[HSE06 with spin-orbit coupling where it matters, averaged at 300 K] TlSn2Br5 in I4/mcm, carriers: holes: average effective mass of holes with the HSE06 hybrid functional = 1.53 m0